Calculations on SrBiBSe₄ (#12) with r²SCAN+rVV10 yield a layer ionisation energy of 5.96 eV, a layer electron affinity of 3.75 eV, a layer thickness between outermost nuclei of 6.53 Å, a layer spacing in the crystal of 7.73 Å and a shortest contact between layers of 3.51 Å.